DFT results

Na4BaP2 [R-3m]; PBEsol; unit cell volume (hexagonal axes) 520.5 Å³; number of atoms in the cell 21
Ca$_4$MgSb$_4$ [Cmce]; r2SCAN+rVV10; unit cell volume (36 atoms) 1041 Å³